First-principles data

| Formula | Space group | System | Theory | Result |
|---|---|---|---|---|
| CePS4 | #142 | - | r²SCAN | electron density of states mass 28 m_e; effective density of conduction states at 300 K 3.6e+21 per cm³; distance to the next conduction band of its spin 0.00 eV; hole density of states mass 23 m_e; effective density of valence states at 300 K 2.7e+21 per cm³; distance to the next valence band of its spin 0.00 eV |
| RaCd2Sb2 | P-3m1 | 121Sb Mössbauer spectrum | r2SCAN+rVV10 | isomer shift against InSb (Sb) 0.75 mm/s; quadrupole coupling (Sb) 2.27 mm/s; field gradient Vzz (Sb) -5.17 ×10²¹ V/m²; field gradient's asymmetry (Sb) 0.00 |